DFT (r2SCAN) gives a randomly mixed alloy of Cu3Sb0.75Fe0.25S4 (I-42m) an average Sb–S nearest-neighbor distance of 2.43 Å and an average Fe–S nearest-neighbor distance of 2.26 Å.
DFT (r2SCAN) gives Mg2In8Bi intermetallic (P4/mmm) a calculated band gap Eg of 0.00 eV.
DFT (r2SCAN) predicts that LaPdP (lanthanum palladium phosphide) (P63/mmc) has a Pd–P nearest-neighbor distance of 2.47 Å and a La–Pd nearest-neighbor distance of 3.18 Å.
r²SCAN+rVV10 predicts that GaSiPS (P3m1) (at 300 K) has a phonon frequency at which cumulative κ_lat reaches 50% of the total of 79 cm⁻¹ and a phonon frequency at which cumulative κ_lat reaches 90% of the total of 168 cm⁻¹.
DFT (r2SCAN) predicts that γ-eucryptite (LiAlSiO4) (temperature: 600 K) has a median phonon mean free path for heat conduction of 20 nm, a median vg of heat-carrying phonons of 3.6 km/s and a median relaxation time τ of the heat carriers of 5.1 ps.
Hartree-Fock gives LiVF6 (lithium vanadium fluoride) (C2/m) (+1.2% axial strain in the [001] direction) a calculated direct band gap of 14.88 eV.
DFT (r2SCAN) gives Ti3PdN (titanium palladium nitride) (Cmcm) a worst-axis resistivity scaling figure of merit ρ0 × λ of 17.8 ×10⁻¹⁶ Ω m².
r²SCAN+rVV10 predicts that C4H4CaO6 (C2/c) has a zz component of the Ca electric-field-gradient tensor in its principal axis system of 1.47 ×10²¹ V/m², a (Vxx − Vyy)/Vzz at the Ca site of 0.98, a modulus of the calcium nuclear quadrupole coupling e²Qq/h of 1.45 MHz and a highest ν_NQR(Ca) of 0.278 MHz.